Q: What does r²SCAN+U give for rhombohedral Bi1 Mn2 O6 Sc1 (space group R3, No. 146)?
A: The volume of the conventional unit cell (hexagonal axes) is 351.3 Å³, the number of formula units Z is 3 and the volume per atom is 11.71 Å³.

Q: What does MACE-MPA-0 (machine-learned potential) give for Pb3MgHg2Te6 (space group Cmmm)?
A: The volume of the unit cell (24 atoms) is 776.1 Å³ and the volume per atom is 32.34 Å³.

Q: What does PET-OMat-S+D3(BJ) (machine-learned potential) give for rhombohedral BiOF (bismuth oxyfluoride) (space group R-3m, No. 166)?
A: The unit cell volume (hexagonal axes) is 277.8 Å³ and the number of atoms in the cell is 18.

Task: estimate the PBEsol result for monoclinic Al3 Ga3 In2 N8 (space group Pm, No. 6).
Answer: unit cell volume (16 atoms) 192.0 Å³